First-principles data

DFT (r2SCAN) run on α-YSF (space group P4/nmm) finished: volume of the conventional unit cell (Z = 2) = 97.32 Å³
r2SCAN+rVV10 run on La2AsN (space group P2/c) finished: cell volume = 406.9 Å³, number of atoms in the cell = 16
MACE-MPA-0 (machine-learned potential) run on Ni4Au2CuAgPb8 (space group C2/m) finished: conventional cell volume = 711.6 Å³, number of atoms in the cell = 32, volume per atom = 22.24 Å³
hybrid DFT (HSE06) run on KGaGeS₄ (space group I4̄) finished: volume of the unit cell = 368.9 Å³, number of atoms in the cell = 14
DFT (r2SCAN) run on LiZr₆TiB₁₆ (space group P6/mmm) finished: unit cell volume = 239.0 Å³, number of atoms in the cell = 24
PET-MAD-S 1.6+D3(BJ) (machine-learned potential) run on lead iodide (space group P6₃mc) finished: unit-cell volume = 512.1 Å³, number of atoms in the cell = 12
DFT (r2SCAN) run on SrRu₂SiBi₂ (space group P2₁/m) finished: volume of the conventional unit cell (72 atoms) = 1704 Å³
DFT (r2SCAN) run on Zr₂CuSb₃ (space group P2₁/m) finished: unit-cell volume = 270.8 Å³, number of formula units Z = 2, volume per atom = 22.57 Å³
DFT (r2SCAN) run on Sc₅Ti₄N₇ (space group C2/m) finished: unit cell volume (Z = 2) = 380.8 Å³, volume per atom = 11.90 Å³
vdW-DF2 run on Sc₂Ru₄GaTl (space group P4/mmm) finished: unit cell volume = 139.7 Å³, number of atoms in the cell = 8
DFT (r2SCAN) run on Y2ScInN4 (space group Pmmm) finished: cell volume V = 107.7 Å³, number of formula units Z = 1
MACE-MPA-0 (machine-learned potential) run on K₂TaNbO₆ (space group R3m) finished: volume of the unit cell (hexagonal axes) = 402.2 Å³, number of formula units Z = 3
PET-OMat-S (machine-learned potential) run on Ge6SSe4Te (space group P3m1) finished: unit cell volume = 290.3 Å³, number of atoms in the cell = 12
optB88-vdW run on massicot (lead(II) oxide) finished: volume of the unit cell (8 atoms) = 159.0 Å³, volume per atom = 19.87 Å³
PET-OMAD-S (machine-learned potential) run on InAl2N3 (space group Amm2) finished: unit-cell volume = 278.3 Å³, number of atoms in the cell = 24
DFT (r2SCAN) run on Cs₆Ag₃AuI₂ (space group I4mm) finished: unit cell volume (Z = 2) = 1080 Å³
r2SCAN+rVV10 run on Ru₃Se₅F₂ (space group P2₁) finished: cell volume V (Z = 4) = 679.2 Å³
MS-B86bl run on Al₄As₃Sb (space group R3m) finished: cell volume V (hexagonal axes, 24 atoms) = 599.7 Å³
DFT (PBEsol) run on CuAl₃ (space group Cmmm) finished: unit-cell volume (Z = 2) = 117.6 Å³, volume per atom = 14.70 Å³
DFT (r2SCAN) run on Ga₈As₇N (space group F4̄3m) finished: cell volume V (64 atoms) = 1352 Å³
vdW-DF-C09 run on Ga₅YN₆ (space group Cm) finished: unit cell volume (24 atoms) = 302.4 Å³
DFT (r2SCAN) run on CrNi₂Ir (space group Imma) finished: volume of the conventional unit cell = 194.4 Å³, number of formula units Z = 4
r2SCAN+U run on Cu₃Co₃O₈ (space group C2/m) finished: volume of the conventional unit cell (28 atoms) = 262.9 Å³
DFT (r2SCAN) run on Chevrel-phase SnMo₆Se₈ finished: unit cell volume (hexagonal axes) = 958.5 Å³, number of formula units Z = 3